DFT results

| formula | method | remark | result |
|---|---|---|---|
| amorphous Zr67W33 alloy | r²SCAN | a learned potential made the glass; some cells are partly ordered | harmonic heat capacity at 500 K 0.202 J g⁻¹ K⁻¹; harmonic heat capacity at 600 K 0.203 J g⁻¹ K⁻¹ |
| a-Ge20As40Te40 (at.%) | r2SCAN+rVV10 | a learned potential made the glass | harmonic heat capacity at 100 K 0.192 J g⁻¹ K⁻¹; harmonic heat capacity at 150 K 0.224 J g⁻¹ K⁻¹; harmonic heat capacity at 200 K 0.238 J g⁻¹ K⁻¹; harmonic heat capacity at 250 K 0.246 J g⁻¹ K⁻¹; harmonic heat capacity at room temperature 0.250 J g⁻¹ K⁻¹; harmonic heat capacity at 400 K 0.255 J g⁻¹ K⁻¹ |
| a-Ga12Te14Se74 | r2SCAN+rVV10 | a learned potential made the glass | harmonic heat capacity at 500 K 0.290 J g⁻¹ K⁻¹; harmonic heat capacity at 600 K 0.291 J g⁻¹ K⁻¹ |
| amorphous Al82Sr13Zr5 oxide | r2SCAN+rVV10 | a learned potential made the glass | harmonic heat capacity at 500 K 0.846 J g⁻¹ K⁻¹; harmonic heat capacity at 600 K 0.887 J g⁻¹ K⁻¹ |
| a-(SiO2)0.857(Al2O3)0.143 | r2SCAN+rVV10 | a learned potential made the glass | harmonic heat capacity at 500 K 0.979 J g⁻¹ K⁻¹; harmonic heat capacity at 600 K 1.04 J g⁻¹ K⁻¹ |
| a-Ge7Sb25Se68 | r2SCAN+rVV10 | a learned potential made the glass | harmonic heat capacity at 500 K 0.275 J g⁻¹ K⁻¹; harmonic heat capacity at 600 K 0.277 J g⁻¹ K⁻¹ |
| amorphous Fe56Co20B16P8 alloy | r²SCAN | a learned potential made the glass | harmonic heat capacity at 100 K 0.236 J g⁻¹ K⁻¹; harmonic heat capacity at 150 K 0.336 J g⁻¹ K⁻¹; harmonic heat capacity at 200 K 0.395 J g⁻¹ K⁻¹; harmonic heat capacity at 250 K 0.432 J g⁻¹ K⁻¹; harmonic heat capacity at room temperature 0.456 J g⁻¹ K⁻¹; harmonic heat capacity at 400 K 0.484 J g⁻¹ K⁻¹ |
| amorphous Mo44Zn18Al12B26 alloy | r²SCAN | a learned potential made the glass | harmonic heat capacity at 500 K 0.386 J g⁻¹ K⁻¹; harmonic heat capacity at 600 K 0.394 J g⁻¹ K⁻¹ |
| amorphous Si12Te82Se6 | r2SCAN+rVV10 | a learned potential made the glass | harmonic heat capacity at 500 K 0.218 J g⁻¹ K⁻¹; harmonic heat capacity at 600 K 0.219 J g⁻¹ K⁻¹ |
| amorphous Sb36As28Se36 | r2SCAN+rVV10 | a learned potential made the glass | harmonic heat capacity at 100 K 0.201 J g⁻¹ K⁻¹; harmonic heat capacity at 150 K 0.232 J g⁻¹ K⁻¹; harmonic heat capacity at 200 K 0.246 J g⁻¹ K⁻¹; harmonic heat capacity at 250 K 0.253 J g⁻¹ K⁻¹; harmonic heat capacity at room temperature 0.257 J g⁻¹ K⁻¹; harmonic heat capacity at 400 K 0.262 J g⁻¹ K⁻¹ |
| a-Ge24As30Te26S20 | r2SCAN+rVV10 | a learned potential made the glass | harmonic heat capacity at 500 K 0.307 J g⁻¹ K⁻¹; harmonic heat capacity at 600 K 0.309 J g⁻¹ K⁻¹ |
| amorphous Zr50Bi28Ti22 oxide | r2SCAN+rVV10 | a learned potential made the glass | harmonic heat capacity at 100 K 0.162 J g⁻¹ K⁻¹; harmonic heat capacity at 150 K 0.242 J g⁻¹ K⁻¹; harmonic heat capacity at 200 K 0.304 J g⁻¹ K⁻¹; harmonic heat capacity at 250 K 0.350 J g⁻¹ K⁻¹; harmonic heat capacity at room temperature 0.382 J g⁻¹ K⁻¹; harmonic heat capacity at 400 K 0.422 J g⁻¹ K⁻¹ |